Within PET-OMat-S (machine-learned potential), ScInAl2N4 (Pm) is found to have a volume of the conventional unit cell (8 atoms) of 103.4 Å³.
C10H18 (P21/c) was studied in rVV10, where its unit-cell volume equals 405.0 Å³ and its number of formula units Z equals 2.
Hg3Zn4Te7 (R3m) was studied in MACE-MPA-0 (machine-learned potential), where its unit cell volume (hexagonal axes, Z = 3) equals 1377 Å³ and its volume per atom equals 32.80 Å³.
Within DFT-r2SCAN, CeCo9Si4 (I4/mcm) is found to have a volume of the conventional unit cell (56 atoms) of 684.3 Å³ and a volume per atom of 12.22 Å³.
Within DFT-HSE06, Sr2ScGaSe5 (Cmc21) is found to have a conventional cell volume of 940.3 Å³ and a number of formula units Z of 4.
HfVN2 (P4/mmm) was studied in PET-OMat-S (machine-learned potential), where its cell volume V (4 atoms) equals 42.10 Å³ and its volume per atom equals 10.52 Å³.
Within DFT-HSE06, CaPtN (P42/mmc) is found to have a unit cell volume (6 atoms) of 101.4 Å³ and a volume per atom of 16.90 Å³.
VCoNi2Si5 (Imm2) was studied in r2SCAN+rVV10, where its conventional cell volume (18 atoms) equals 231.7 Å³.
Sc3Fe7Ga2 (R-3m) was studied in DFT-r2SCAN, where its volume of the conventional unit cell (hexagonal axes) equals 527.4 Å³ and its number of atoms in the cell equals 36.
Ba2HfPtO6 (Fm-3m) was studied in DFT-r2SCAN, where its volume of the conventional unit cell equals 548.8 Å³ and its number of formula units Z equals 4.
NiPt2AgCu4 (Pmm2) was studied in EAM (force field), where its volume of the unit cell (Z = 1) equals 101.6 Å³ and its volume per atom equals 12.70 Å³.
Ta3Cr3N (Fd-3m) was studied in r2SCAN+rVV10, where its unit cell volume (Z = 16) equals 1473 Å³.